{"compound": "MgRhIr₂", "space_group": "Imm2", "method": "PBEsol with spin–orbit coupling", "temperature coefficient of resistivity at 300 K [% per K]": 0.36, "specific electrical resistance at 77 K [μΩ-cm]": 1.9, "300 K resistivity of a 8 nm line along the most conductive of the three axes [μΩ-cm]": 12, "300 K current-weighted mean free path of conduction electrons [nm]": 9.1, "transport relaxation time τ_tr (Drude model, 300 K) [fs]": 15, "electronic thermal conductivity κ_e at 300 K estimated using the Wiedemann-Franz law [W/(m K)]": 59}
{"compound": "LaPd₂Ga₃", "space_group": "P6/mmm", "method": "r²SCAN", "temperature coefficient of resistivity at 300 K [% per K]": 0.35, "specific electrical resistance at 77 K [μΩ-cm]": 3.7, "300 K resistivity of a 8 nm line along the most conductive of the three axes [μΩ-cm]": 29, "300 K current-weighted mean free path of conduction electrons [nm]": 7.6, "transport relaxation time τ_tr (Drude model, 300 K) [fs]": 7.9, "electronic thermal conductivity κ_e at 300 K estimated using the Wiedemann-Franz law [W/(m K)]": 39}